{"formula": "La₂SbSe₅", "sg": "Pbam", "xc": "r2SCAN+rVV10", "volume-normalised absorption cross-section of a small spherical particle in water over 400–700 nm [μm²/μm³]": 8.9, "volume-normalised absorption cross-section of a small spherical particle in water over 700–1350 nm [μm²/μm³]": 3.1}
{"formula": "BiGaGe₇O₁₈", "sg": "P4₂nm", "xc": "HSE06 hybrid DFT", "calculated band-gap energy [eV]": 2.0}
{"formula": "Bi₂Ge₃Te₆", "sg": "R3m", "case": "positive charge carriers (holes)", "xc": "r2SCAN with spin–orbit coupling", "remark": "The undoped crystal's own electrons and holes change the coefficient by 10 μV/K or more up to 10²⁰ per cm³ at 300 K, up to 10²⁰ at 600 K and up to 10²⁰ at 900 K, and the second set's often at heavier doping and lower temperature too. Those values, of which some even have their sign reversed, hang on the overlap, and on giving electrons and holes the same relaxation time. r2SCAN can close a real gap. HSE06 gives these bands no gap", "Seebeck coefficient S at T = 900 K and doping concentration 1e+21 cm⁻³ [μV K⁻¹]": 45}
{"formula": "chenite CuH₆O₁₄Pb₄S₂", "xc": "r2SCAN+U", "depth of the other spin channel's band edge below the valence band maximum [eV]": 0.11, "spin splitting between the conduction band edges [eV]": 1.50}
{"formula": "amorphous La54Ti46 oxide", "xc": "r2SCAN+rVV10", "remark": "a learned potential made the glass; this method failed its lab check; its conductivities tend to be low", "k_AF (T = 100 K) [W/(m·K)]": 0.398, "k_AF (T = 150 K) [W/(m·K)]": 0.546, "k_AF (T = 200 K) [W/(m·K)]": 0.655, "k_AF (T = 250 K) [W/(m·K)]": 0.733, "k_AF (T = 400 K) [W/(m·K)]": 0.856, "k_AF (T = 500 K) [W/(m·K)]": 0.894}
{"formula": "Bi₂Mo₃O₁₂", "sg": "P2₁/c", "xc": "B3LYP", "a [angstrom]": 7.819, "b [angstrom]": 11.812, "c-axis lattice parameter [angstrom]": 12.199, "angle between the a and c axes [deg]": 113.38}
{"formula": "Cl₅CsMnZn", "sg": "C2/c", "xc": "r2SCAN+U+rVV10 shifted to the HSE06 gap", "E_onset (direct absorption, α = 1/μm) [eV]": 5.35, "calculated offset of the absorption onset above the band gap [eV]": 0.42, "E_onset (direct absorption, α = 10/μm) [eV]": 5.65, "absorption coefficient at 589 nm from direct transitions [per μm]": 0.00, "maximum theoretical PV efficiency for a 0.5-micrometer-thick absorber (direct absorption only) [%]": 0.0}
{"formula": "O₆Sc₃Y", "sg": "Ia-3", "xc": "r2SCAN meta-GGA", "Fröhlich α (electrons)": 2.52, "polaronic binding energy of a conduction electron [meV]": 205, "effective mass of the electron polaron [m_e]": 1.8, "hole Fröhlich parameter α_h": 5.29, "polaronic binding energy of a hole [meV]": 450, "effective LO phonon energy ħω_LO [meV]": 79}